{"formula": "VFe2C", "sg": "Pna21", "xc": "SevenNet-0 (machine-learned potential)", "unit cell volume [Å³]": 159.6, "number of atoms in the cell": 16}
{"formula": "Co3Cu5", "sg": "P4/mmm", "xc": "r2SCAN meta-GGA", "cell volume [Å³]": 90.23, "number of formula units Z": 1}